DFT results

Q: What does r2SCAN give for YScRh (P2_1/m)?
A: The N(EF) is 1.05 per eV per atom.

Q: What does HSE06 give for K2SrCd2S4 (C2/m) (remark: without LO-TO splitting)?
A: The highest-frequency Γ mode without LO–TO splitting is 298 cm⁻¹.

Q: What does r2SCAN give for VOF3 (vanadium trifluoride oxide) (P2_1/c)?
A: The one-dimensional √⟨u²⟩ for O at 0 K is 7.2 pm, the one-dimensional √⟨u²⟩ for O at 300 K is 14.9 pm, the one-dimensional √⟨u²⟩ for F at 0 K is 6.6 pm, the one-dimensional √⟨u²⟩ for F at 300 K is 13.4 pm, the one-dimensional √⟨u²⟩ for V at 0 K is 4.5 pm and the one-dimensional √⟨u²⟩ for V at 300 K is 10.9 pm.

Q: What does PBEsol+D3 give for CdAl2GeO6 (P-3m1)?
A: The calculated band gap Eg is 0.00 eV.

Task: estimate the r2SCAN result for BaCaZnAs2 (Cmc2_1).
Answer: average electron effective mass 0.31 m₀

Task: estimate the r2SCAN+rVV10 result for Cu2Al2Te3S(110) surface (C2) (Cu termination above Te, from the bulk band edges).
Answer: E_vac − E_VBM 4.99 eV

Task: estimate the PBEsol result for Ta4W2TiAl (P4/mmm) (1 + 1 superlattice).
Answer: cell volume per atom 16.7 Å³ per atom

Q: What does r2SCAN give for TiVSe3 (R-3)?
A: The Néel transition temperature is 216 K, the magnetic transition temperature (MFA) is 361 K, the Curie-Weiss temperature θCW is -277 K, the bandwidth of spin-wave excitations is 71 meV, the maximum magnon velocity is 25 km/s and the magnon velocity (minimum) is 17 km/s.

Task: estimate the PBEsol result for Ag2SiSe3 (Cmc2_1) (remark: doubtful).
Answer: static dielectric constant ε0 12.3

Task: estimate the r2SCAN+rVV10 result for RbInBr2 (P4/mmm).
Answer: average electron effective mass 0.35 m₀

Q: What does r2SCAN give for NbC on SiGe(110)?
A: The interfacial energy γ is 0.71 J m⁻².

Q: What does r2SCAN give for NbNi4P16 (C2/c)?
A: The C46 is -3.3 GPa.

Task: estimate the r2SCAN result for CaO (P63/mmc) (at 300 K).
Answer: 100 × F_cubic/F_harmonic at classical thermal displacements 14, four-phonon scattering as a percentage of all scattering of heat-carrying phonons 9 and coherence contribution to lattice thermal conductivity in percent 6

Task: estimate the r2SCAN result for K2Sm2IrO7 (R-3c).
Answer: mean force-constant self-term for K 58 N/m, mean force-constant self-term for Sm 200 N/m, mean force-constant self-term for Ir 735 N/m and mean force-constant self-term for O 181 N/m

Q: What does r2SCAN give for ordered Mg0.5Cd0.5S (I4_1/amd)?
A: The cell volume per atom is 19.1 Å³ per atom.

Task: estimate the r2SCAN result for chalcopyrite silver thioaluminate (I-42d).
Answer: u_rms of Ag along c at 298 K 0.177 Å, rms vibrational amplitude of silver in a direction perpendicular to c at 298 K 0.159 Å, u_rms of Al along c at 298 K 0.101 Å, rms vibrational amplitude of aluminum in a direction perpendicular to c at 298 K 0.101 Å, u_rms of S along c at 298 K 0.118 Å and rms vibrational amplitude of sulfur in a direction perpendicular to c at 298 K 0.107 Å

Q: What does r2SCAN+rVV10 give for Pb2CdO2Br2 (C2/m) (at 300 K)?
A: The median phonon group velocity (heat-carrying modes, minimum-κ direction) is 1.1 km/s and the median heat-carrier lifetime in the least thermally conductive direction is 30 ps.

Q: What does r2SCAN+rVV10 give for CsGe2Br5(11-1) surface (P1)?
A: The surface energy γ is 0.18 J m⁻².

Task: estimate the r2SCAN result for Sc6VBi2 (P-62m).
Answer: shortest Sc–V distance 2.76 Å and shortest Sc–Bi distance 3.04 Å

Task: estimate the r2SCAN result for Li2AgIn8 (P4/mmm).
Answer: Ag 4d orbital occupancy per atom 9.7, occupied Ag 4d band centre relative to EF -5.71 eV, In 5s orbital occupancy per atom 1.2, occupied In 5s band centre relative to EF -5.19 eV, In 5p orbital occupancy per atom 2.0 and occupied In 5p band centre relative to EF -3.28 eV

Task: estimate the r2SCAN result for Mg12Ag6Al (R-3).
Answer: volume-normalized absorption cross section of a small nanosphere in water (400–700 nm) 9.0 μm²/μm³ and volume-normalized absorption cross section of a small nanosphere in water (700–1350 nm) 2.1 μm²/μm³

Q: What does r2SCAN with HSE06 band edges give for a missing O atom in β-beryllium monoxide (remark: further charges may be stable)?
A: The ε(2+/+) − Ev is 3.82 eV, the Ec − ε(2+/+) is 5.32 eV, the ε(+/0) − Ev is 4.10 eV, the donor ionization energy (+/0) is 5.04 eV, the ε(0/2-) − Ev is 8.09 eV and the Ec − ε(0/2-) is 1.04 eV.

Q: What does PET-OMAD-S (machine-learned potential) give for Hg2ZnSeTe2 (Imm2) (-3.6% uniaxial strain along [100])?
A: The lowest optical-branch frequency at the BZ center (negative for an imaginary mode) is 13.24 cm⁻¹.

Q: What does r2SCAN give for Ir2NbGa (I4/mmm)?
A: The Ir 5d orbital occupancy per atom is 7.9, the occupied Ir 5d band centre relative to EF is -3.65 eV, the Nb 4d orbital occupancy per atom is 4.1, the occupied Nb 4d band centre relative to EF is -3.95 eV, the Ga 4s orbital occupancy per atom is 1.1 and the occupied Ga 4s band centre relative to EF is -8.27 eV.